crystal  space group  theory  remark  result
tetragonal Ti₁₂PtIn₃ intermetallic  P4/mmm  r2SCAN  -  magnetic moment per formula unit 16.58 μB
tetragonal Pt₂MnAl intermetallic  I4/mmm  r2SCAN  -  total magnetic moment 4.4 μB per formula unit
Cs2RuF2IBr3  Fmm2  PBEsol  another spin order may be lower  total magnetic moment 2.00 μB per formula unit
tetragonal SnThOS₂  P4/nmm  r2SCAN+rVV10  -  total magnetic moment 0.00 μB/formula unit
tetragonal NiFe₂NO  I4mm  LDA  another spin order may be lower  net moment 6.76 μB/formula unit
tetragonal holmium silver telluride (HoAgTe₂)  P-42₁m  HSEsol  4f moments left out  magnetic moment 0.00 μB/formula unit
TaBeB  P-62m  r2SCAN  -  total magnetic moment 0.00 μB per formula unit
orthorhombic strontium rhenium carbide (Sr₂ReC₂)  Pnma  PBEsol  -  total magnetic moment 0.00 μB/formula unit